DFT results

Lu<sub>2</sub>NbVO<sub>8</sub> in C2, #5
functional: LDA
calculated smallest direct gap: 2.550 eV

Be4CdTe5 in I-4m2, -0.8% uniaxial strain along [001]
functional: PBEsol
calculated smallest direct gap: 1.607 eV

LaYSn<sub>2</sub>Sb<sub>2</sub>O<sub>12</sub> in P31m, #157, biaxial ε<sub>∥</sub> = +2.25%, (0001) plane
functional: HSE06
calculated smallest direct gap: 3.369 eV

YCuSnS3 in P21/m, +3% biaxial strain in the (001) plane
functional: HSE06
calculated smallest direct gap: 2.319 eV
energy relative to the unstrained cell: 9.381 meV/atom
mean in-plane stress, positive in tension: 2.156 GPa

CdSn<sub>3</sub>Se<sub>4</sub> in R-3m, #166
functional: HSE06
remark: doubtful: the gap is so narrow that the bands may be crossed or inverted
calculated smallest direct gap: 0.143 eV

Rb<sub>5</sub>AgAs<sub>2</sub> in R-3m, #166
functional: r2SCAN+rVV10+SOC
calculated smallest direct gap: 1.231 eV

MgHg<sub>2</sub>Be<sub>2</sub>Te<sub>5</sub> in R3m, #160, at p = 3 GPa
functional: r²SCAN
calculated smallest direct gap: 1.076 eV

Cs<sub>2</sub>Pb<sub>2</sub>STe<sub>2</sub> in C2/m, #12
functional: r²SCAN
calculated smallest direct gap: 1.499 eV

B<sub>2</sub>PSb in R3m, #160, biaxial ε<sub>∥</sub> = +3%, (0001) plane
functional: HSEsol
calculated smallest direct gap: 1.726 eV

Cs<sub>3</sub>YF<sub>6</sub> in Fm-3m, #225
functional: PBEsol+U
calculated smallest direct gap: 5.886 eV

Mg<sub>7</sub>Se<sub>2</sub>Te<sub>5</sub> in R3m, #160, +1.8% shear, axes [11-20] and [0001]
functional: SCAN+rVV10
calculated smallest direct gap: 2.356 eV

zinc-blende BeS in F-43m
functional: RS-DDH
calculated smallest direct gap: 7.135 eV